Computed values

Task: estimate the r2SCAN+rVV10 result for a-Nb2O5-Ta2O5 (molar ratio 93:7) (remark: a learned potential made the glass).
Answer: average coordination number of the cations 5.536, average nearest-neighbor bond length 1.959 Å and formation energy per atom -2.843 eV per atom